Task: estimate the r2SCAN result for the Ta-V-Co compound Ta₃VCo₂ in Fmm2.
Answer: conventional cell volume (Z = 4) 351.1 Å³ and volume per atom 14.63 Å³

Q: What does PBE+D3(BJ) give for Sb₂Sc₂Te₃ in R-3m?
A: The conventional cell volume (hexagonal axes, Z = 3) is 588.7 Å³.

Q: What does PBEsol give for diindium selenide in P-3m1?
A: The conventional cell volume is 78.72 Å³, the number of atoms in the cell is 3 and the volume per atom is 26.24 Å³.

Task: estimate the SevenNet-l3i5 (machine-learned potential) result for ZrTi3Si8 in C222.
Answer: conventional cell volume 354.3 Å³, number of atoms in the cell 24 and volume per atom 14.76 Å³

Q: What does rMS-RPBEl give for Pb₂STe in R-3m?
A: The conventional cell volume (hexagonal axes) is 367.9 Å³ and the number of atoms in the cell is 12.

Q: What does r2SCAN give for the Th-Sn compound ThSn₂ in Cmcm?
A: The conventional cell volume (12 atoms) is 343.2 Å³.

Task: estimate the r2SCAN result for Na₄IrO₄ (sodium iridium oxide) in Pmmm.
Answer: conventional cell volume (Z = 1) 135.4 Å³ and volume per atom 15.04 Å³

Q: What does PBEsol give for LuInGa2O6 in R3?
A: The conventional cell volume (hexagonal axes, 30 atoms) is 346.3 Å³.

Q: What does r2SCAN give for stannite Ag₂CdGeSe₄?
A: The conventional cell volume is 423.2 Å³, the number of atoms in the cell is 16 and the volume per atom is 26.45 Å³.

Task: estimate the PBEsol result for ZnHgSe2 in P-4m2.
Answer: conventional cell volume (4 atoms) 102.1 Å³

Q: What does r2SCAN+rVV10 give for V2O5 in C2/m?
A: The conventional cell volume (Z = 2) is 172.8 Å³.

Task: estimate the PBE result for C₂N₃Nb₅ in R-3m.
Answer: conventional cell volume (hexagonal axes, 30 atoms) 330.6 Å³